formula & space group & case & functional & remark & result \\
\hline
calcium hexafluoroarsenate & P-4m2, #115 & holes & HSE06 with spin–orbit coupling & The holes are so heavy that they may hop rather than move in bands, which the calculation assumes & Seebeck coefficient at 600 K and a carrier concentration of 1e+18 cm⁻³ 845 uV/K; Seebeck coefficient at 600 K and a carrier concentration of 1e+19 cm⁻³ 647 uV/K; Seebeck coefficient at 600 K and a carrier concentration of 1e+20 cm⁻³ 448 uV/K; Seebeck coefficient at 600 K and a carrier concentration of 1e+21 cm⁻³ 252 uV/K \\
melt-quenched amorphous Ge$_{31}$As$_{8}$Sb$_{23}$Te$_{38}$ (at.%) & - & - & r2SCAN+rVV10 & a learned potential made the glass & harmonic lattice specific heat C$_{V}$ at 100 K 0.185 J/g·K; harmonic lattice specific heat C$_{V}$ at 150 K 0.210 J/g·K; harmonic lattice specific heat C$_{V}$ at 200 K 0.221 J/g·K; harmonic lattice specific heat C$_{V}$ at 250 K 0.227 J/g·K; harmonic lattice specific heat C$_{V}$ at 300 K 0.230 J/g·K; harmonic lattice specific heat C$_{V}$ at 400 K 0.233 J/g·K \\